First-principles data

Task: estimate the PET-OMAD-S (machine-learned potential) result for Ba2CaSeO6 (Fm-3m).
Answer: V/N 14 Å3/atom

Q: What does HSE06 give for AgCuHgSnSe4 (I-4) (remark: doubtful: the gap is so narrow that the bands may be inverted)?
A: The effective mass of electrons is 0.03 m₀.

Task: estimate the r2SCAN result for FeGa2Al6 (P4/nbm).
Answer: enthalpy of formation 0.0 eV atom⁻¹

Q: What does r2SCAN give for the (010) surface of K2Cu(CO3)2 (Fdd2) (ending in O over O, half a plane of C and KO)?
A: The energy of filled surface states above the top of the valence band is 0.34 eV and the isotropic surface stress f (tensile positive) is 0.2 N/m.